First-principles data

Formula, System, Method, Remark, Result
amorphous W25O75, "S_O center, mean across sites", DFT-HSE06, this method failed its lab check; a learned potential made the glass, effective on-site correlation energy U at charge +1 -1.05 eV
amorphous Ta28.57O71.43, "Se_Ta center, mean across sites", DFT-HSE06, this method failed its lab check; a learned potential made the glass, effective on-site correlation energy U at charge 0 -1.50 eV
amorphous Si40N40O20, "Au_Si center, mean across sites", DFT-HSE06, this method failed its lab check in oxides; a learned potential made the glass; only 1 of 6 sites gave a value, effective on-site correlation energy U at charge -1 1.29 eV